Computed values

1. Na3OsH7 (P42/mnm): r2SCAN meta-GGA electron effective mass in the ab plane 0.56 m_e, conduction-band effective mass along c 6.6 m_e
2. monoclinic Ag<sub>2</sub>CuCoO<sub>4</sub> (#10): r2SCAN+U oxygen 2p occupation number per atom 5.0, VBM-referenced center of mass of the occupied O 2p partial DOS -3.94 eV
3. tetragonal CaLa<sub>2</sub>Cu<sub>2</sub>O<sub>7</sub> (#139): r2SCAN meta-GGA (remark: With all its spins parallel, the crystal lies 59 meV per spin above this order in r2SCAN, which is far less than in the model. So its spins don't follow the model, and none of these values can be relied on) mean local plus induced spin moment per Cu atom 0.85 μ_B
4. Ti7Ge16O45(TeO3) (P1): HSE06 hybrid DFT ΔH<sub>f</sub> -2.06 eV/atom
5. monoclinic Cu<sub>4</sub>TiGeSe<sub>3</sub>S<sub>3</sub> (#8), 1:1 superlattice: PET-MAD-S 1.6 (machine-learned potential) ΔH<sub>f</sub> -0.59 eV/atom
6. monoclinic Be<sub>2</sub>Si<sub>2</sub>As<sub>3</sub>P (#5), at 600 kelvin: r2SCAN meta-GGA median phonon MFP for thermal transport 250 nm, median speed of heat-carrying phonons 3.5 km s⁻¹, τ<sub>median</sub> of heat-conducting phonons 65 ps
7. orthorhombic Sb<sub>3</sub>NF<sub>6</sub> (#57): r2SCAN+rVV10 crystallographic density D<sub>x</sub> 5.35 g/cm^3, energy relative to competing phases 68 meV/atom, atomization energy per atom 3.76 eV/atom
8. marcasite-type OsP<sub>2</sub>: GGA-PBEsol calculated smallest valence-to-conduction band separation at the same k-point 1.10 eV